Zr3HfO8 (space group P1, #1) by DFT-r2SCAN → shear elastic modulus 95 GPa, Young's modulus 244 GPa
Cu6MgO8 (space group Fm-3m) by DFT-r2SCAN → wavelength of the reflectance dip 500 nm, R at the reflectance dip 24 %
Co2Ba3O8 (space group R-3m, #166) by r2SCAN+U → avg. Bader charge (Ba) 1.64 e, avg. Bader charge (Co) 1.62 e, avg. Bader charge (O) -1.02 e
hexagonal MnSb(10-11)/hexagonal Pd2Si(10-10) stack by r2SCAN+rVV10 → shortest distance across the interface 2.46 Å, work function of MnSb minus that of Pd2Si -1.02 eV